Q: What does r2SCAN+rVV10 give for Hf6O12(O2) [P-1]?
A: The volume of the unit cell is 960.8 Å³, the number of formula units Z is 4 and the volume per atom is 12.01 Å³.

Task: estimate the DFT (PBEsol) result for NiPdTi2 [Pm].
Answer: cell volume (4 atoms) 56.42 Å³

Task: estimate the DFT (r2SCAN) result for SrAgZnGa [R3m].
Answer: volume of the conventional unit cell (hexagonal axes, 12 atoms) 284.7 Å³

Q: What does SevenNet-l3i5 (machine-learned potential) give for HfTi2C2 [R-3m]?
A: The volume of the conventional unit cell (hexagonal axes) is 200.5 Å³ and the number of formula units Z is 3.

Q: What does r2SCAN+D3(BJ) give for Th3Se3H3IBr2 [Cm]?
A: The cell volume (Z = 2) is 602.0 Å³ and the volume per atom is 25.08 Å³.

Q: What does r2SCAN+rVV10 give for K6MgS4 [P6_3mc]?
A: The cell volume V is 640.2 Å³ and the number of formula units Z is 2.

Task: estimate the DFT (r2SCAN) result for Pr8Ru4O19 [P-4].
Answer: unit-cell volume 452.3 Å³, number of formula units Z 1 and volume per atom 14.59 Å³

Q: What does DFT (PBEsol) give for Zr2Pd [C2/m] (remark: doubtful: it relaxed to a cell whose proportions differ from the given one's by over 8%)?
A: The conventional cell volume (Z = 2) is 116.4 Å³ and the volume per atom is 19.41 Å³.

Q: What does DFT (r2SCAN) give for Zr5B4 [P-6m2]?
A: The unit cell volume (Z = 8) is 1051 Å³.

Task: estimate the DFT (r2SCAN) result for Pt2ZnAl [P4/mmm].
Answer: volume of the unit cell 56.88 Å³ and number of atoms in the cell 4

Task: estimate the DFT (LDA) result for Cd4Te3S [P-43m].
Answer: cell volume V (8 atoms) 245.2 Å³ and volume per atom 30.66 Å³

Q: What does r2SCAN+D3(BJ) give for ZrSe2Br2 [C2/m]?
A: The cell volume is 551.5 Å³ and the number of formula units Z is 4.

Task: estimate the DFT (PBE) result for trisodium phosphate [I-42m].
Answer: cell volume V 225.0 Å³, number of formula units Z 2 and volume per atom 14.06 Å³

Q: What does DFT (r2SCAN) give for chromium(II) fluoride [I4/mmm]?
A: The unit cell volume is 2814 Å³ and the number of atoms in the cell is 36.

Q: What does DFT (PBEsol) give for CuPt-type InGaAs2?
A: The unit cell volume (hexagonal axes) is 305.4 Å³ and the number of atoms in the cell is 12.

Q: What does r2SCAN+rVV10 give for KAu2As [I4_1/amd]?
A: The conventional cell volume (16 atoms) is 497.8 Å³.

Task: estimate the revTPSS result for Cs2N3Br [P4/mbm].
Answer: volume of the conventional unit cell 342.1 Å³ and number of formula units Z 2

Task: estimate the r2SCAN+rVV10 result for ScInTe3 [R3m].
Answer: volume of the conventional unit cell (hexagonal axes, Z = 3) 503.6 Å³

Q: What does DFT (r2SCAN) give for Cs2RbNpO5 [P4/mmm]?
A: The cell volume is 191.4 Å³ and the number of formula units Z is 1.

Q: What does r2SCAN+rVV10 give for Fr2ThBr6 [Fm-3m]?
A: The cell volume is 1402 Å³ and the number of formula units Z is 4.

Q: What does DFT (r2SCAN) give for Mg3Zn5S8 [Pm]?
A: The conventional cell volume is 331.0 Å³ and the number of atoms in the cell is 16.

Task: estimate the r2SCAN+rVV10 result for Zn2GeTe4 [I-42m].
Answer: cell volume 422.9 Å³ and number of atoms in the cell 14

Task: estimate the DFT (r2SCAN) result for Ca2Ni3As4 [P4mm].
Answer: unit cell volume 158.2 Å³, number of formula units Z 1 and volume per atom 17.58 Å³

Q: What does HSE06+D3 give for PbMgGa2O4(OH)4 [Pm]?
A: The volume of the unit cell (16 atoms) is 142.6 Å³.